Computed values

With r²SCAN+rVV10, we obtain for monoclinic MgHgSe2 [P21/m, no. 11] a mean Bader effective charge Q_B of Mg of 1.68 e, a mean Bader effective charge Q_B of Hg of 0.40 e and a mean Bader effective charge Q_B of Se of -1.04 e. With r²SCAN+rVV10, we obtain for monoclinic SnSbAs2 [Cm, no. 8] a mean Bader effective charge Q_B of Sn of 0.67 e, a mean Bader effective charge Q_B of Sb of 0.50 e and a mean Bader effective charge Q_B of As of -0.59 e. With DFT-r2SCAN, we obtain for Sc4AgInAl2 [R-3m] a mean Bader effective charge Q_B of Sc of 1.39 e, a mean Bader effective charge Q_B of Ag of -1.50 e, a mean Bader effective charge Q_B of In of -1.42 e and a mean Bader effective charge Q_B of Al of -1.32 e. Calculations on monoclinic La4RhPt [C2/c, no. 15] with DFT-r2SCAN yield a mean Bader effective charge Q_B of La of 1.04 e, a mean Bader effective charge Q_B of Rh of -2.01 e and a mean Bader effective charge Q_B of Pt of -2.17 e. With DFT-r2SCAN, we obtain for trigonal Ta10Ge6B [P-31m, no. 162] a mean Bader effective charge Q_B of Ta of 0.93 e, a mean Bader effective charge Q_B of Ge of -1.27 e and a mean Bader effective charge Q_B of B of -1.71 e. With r²SCAN+U+rVV10, we obtain for monoclinic TlV2Cl8 [C2/m, no. 12] a mean Bader effective charge Q_B of Tl of 0.83 e, a mean Bader effective charge Q_B of V of 1.80 e and a mean Bader effective charge Q_B of Cl of -0.55 e. Calculations on orthorhombic Sc3Mn2RuGe3 [Amm2, no. 38] with DFT-r2SCAN yield a mean Bader effective charge Q_B of Sc of 1.55 e, a mean Bader effective charge Q_B of Mn of 0.27 e, a mean Bader effective charge Q_B of Ru of -0.99 e and a mean Bader effective charge Q_B of Ge of -1.40 e. With DFT-r2SCAN, we obtain for Y6Se3S2 [C2/m] a mean Bader effective charge Q_B of Y of 1.45 e, a mean Bader effective charge Q_B of Se of -1.63 e and a mean Bader effective charge Q_B of S of -1.91 e. With DFT-r2SCAN, we obtain for tetragonal Ba5Au2Zn [I4/mcm, no. 140] a mean Bader effective charge Q_B of Ba of 0.95 e, a mean Bader effective charge Q_B of Au of -1.51 e and a mean Bader effective charge Q_B of Zn of -1.71 e. With DFT-r2SCAN, we obtain for trigonal Ti3TaGa2N2 [P3m1, no. 156] a mean Bader effective charge Q_B of Ti of 1.45 e, a mean Bader effective charge Q_B of Ta of 1.15 e, a mean Bader effective charge Q_B of Ga of -0.88 e and a mean Bader effective charge Q_B of N of -1.88 e. With DFT-r2SCAN, we obtain for monoclinic SrCa3 [C2/m, no. 12] a mean Bader effective charge Q_B of Sr of 0.77 e and a mean Bader effective charge Q_B of Ca of -0.26 e. Calculations on orthorhombic CeFe2Al8 [Pbam, no. 55] with DFT-r2SCAN yield a mean Bader effective charge Q_B of Ce of 1.19 e, a mean Bader effective charge Q_B of Fe of -4.11 e and a mean Bader effective charge Q_B of Al of 0.88 e. Calculations on monoclinic Er2OS2 [P21/c, no. 14] with DFT-r2SCAN yield a mean Bader effective charge Q_B of Er of 2.06 e, a mean Bader effective charge Q_B of O of -1.42 e and a mean Bader effective charge Q_B of S of -1.35 e. With r²SCAN+U+rVV10, we obtain for bobjonesite (VO(SO4)·3H2O) a mean Bader effective charge Q_B of V of 2.16 e, a mean Bader effective charge Q_B of H of 0.65 e, a mean Bader effective charge Q_B of S of 4.10 e and a mean Bader effective charge Q_B of O of -1.27 e. Calculations on orthorhombic Ca2ZrSe4 [Pbam, no. 55] with r²SCAN+rVV10 yield a mean Bader effective charge Q_B of Ca of 1.50 e, a mean Bader effective charge Q_B of Zr of 2.10 e and a mean Bader effective charge Q_B of Se of -1.28 e. Calculations on orthorhombic VNi5Ir6 [Immm, no. 71] with DFT-r2SCAN yield a mean Bader effective charge Q_B of V of 1.36 e, a mean Bader effective charge Q_B of Ni of 0.26 e and a mean Bader effective charge Q_B of Ir of -0.44 e. Calculations on Pt(SeO3)2 [Pa-3] with DFT-r2SCAN yield a mean Bader effective charge Q_B of Pt of 1.74 e, a mean Bader effective charge Q_B of Se of 2.07 e and a mean Bader effective charge Q_B of O of -0.98 e. Calculations on monoclinic Ba2AuGa [P21/m, no. 11] with DFT-r2SCAN yield a mean Bader effective charge Q_B of Ba of 1.12 e, a mean Bader effective charge Q_B of Au of -1.40 e and a mean Bader effective charge Q_B of Ga of -0.84 e. Calculations on RbSr2SbCl8 [P2/m] with r²SCAN+rVV10 yield a mean Bader effective charge Q_B of Rb of 0.86 e, a mean Bader effective charge Q_B of Sr of 1.64 e, a mean Bader effective charge Q_B of Sb of 1.74 e and a mean Bader effective charge Q_B of Cl of -0.74 e. Calculations on monoclinic Mg13Ir [C2/m, no. 12] with DFT-r2SCAN yield a mean Bader effective charge Q_B of Mg of 0.67 e and a mean Bader effective charge Q_B of Ir of -7.88 e. Calculations on orthorhombic Ba2Ac2Fe4O11 [Cmmm, no. 65] with r²SCAN+U yield a mean Bader effective charge Q_B of Ba of 1.57 e, a mean Bader effective charge Q_B of Fe of 1.82 e, a mean Bader effective charge Q_B of Ac of 2.27 e and a mean Bader effective charge Q_B of O of -1.36 e. With r²SCAN+rVV10, we obtain for monoclinic TiSbSe4 [C2/m, no. 12] a mean Bader effective charge Q_B of Ti of 1.73 e, a mean Bader effective charge Q_B of Sb of 1.16 e and a mean Bader effective charge Q_B of Se of -0.72 e. Calculations on tetragonal Ba2CaAu3Bi4 [P-4m2, no. 115] with r²SCAN+rVV10 yield a mean Bader effective charge Q_B of Ba of 1.34 e, a mean Bader effective charge Q_B of Ca of 1.35 e, a mean Bader effective charge Q_B of Au of -0.83 e and a mean Bader effective charge Q_B of Bi of -0.38 e. Calculations on tetragonal Hf2Pt [I4/mmm, no. 139] with DFT-r2SCAN yield a mean Bader effective charge Q_B of Pt of -1.81 e.